First-principles data

At the HSE06 level, CmNbO<sub>4</sub> [No. 13] shows a theoretical bandgap energy of 4.6 eV.

At the HSE06 level, MnVF<sub>5</sub> [No. 15] shows a theoretical bandgap energy of 3.5 eV.

At the HSE06 level, RbO2 [Immm] shows a theoretical bandgap energy of 2.0 eV.

According to HSE06, Co<sub>8</sub>NiPt<sub>2</sub> [No. 8] has a theoretical bandgap energy of 0.0 eV.

According to r2SCAN, CoAl<sub>3</sub> [No. 136] has a theoretical bandgap energy of 0.0 eV.

According to HSE06, Pb4MgSe5 [I4/m] has a theoretical bandgap energy of 1.3 eV.

At the HSE06 level, Rb<sub>3</sub>CeSm<sub>3</sub>Se<sub>8</sub> [No. 166] (remark: 4f levels left out) shows a theoretical bandgap energy of 2.0 eV.

At the r2SCAN level, Sc<sub>3</sub>Ag<sub>2</sub>Zn [No. 164] shows a theoretical bandgap energy of 0.0 eV.

According to HSE12s, a (001)-oriented surface of CaLaAgTe<sub>3</sub> [No. 11] (9.5 Å thin film) has a theoretical bandgap energy of 1.5 eV.

At the HSE03 level, ZrSb [No. 198] shows a theoretical bandgap energy of 0.0 eV.

At the HSE06 level, Eu<sub>3</sub>Co<sub>2</sub>H<sub>12</sub> [No. 164] shows a theoretical bandgap energy of 1.4 eV.

At the G0W0 with spin-orbit coupling level, PbHfS<sub>3</sub> [No. 62] shows a theoretical bandgap energy of 1.8 eV.

At the HSE06 level, ZnGaAsS [No. 160] shows a theoretical bandgap energy of 1.5 eV.

At the HSE06 level, Al<sub>4</sub>GeO<sub>8</sub> [No. 12] shows a theoretical bandgap energy of 6.0 eV.

According to DD-RSH-CAM+SOC, Mg2CdSe2Te [Cmc21] (-3% uniaxial strain along [100]) has a theoretical bandgap energy of 3.1 eV.

At the HSE06 level, Pb<sub>4</sub>HgS<sub>5</sub> [No. 166] shows a theoretical bandgap energy of 1.0 eV.